First-principles data

- In2TeSe (R-3m): DFT-r2SCAN magnetic moment per formula unit 0.00 μB
- Cd3Cu2ZnO6 (C2): vdW-DF2 (remark: another spin order may be lower) magnetic moment per formula unit 1.67 μB
- LuThN₂ (I4₁/amd): DFT-r2SCAN magnetic moment per formula unit 0.00 μB
- cubic GaMo₄S₈: revPBE+D3 magnetic moment per formula unit 1.00 μB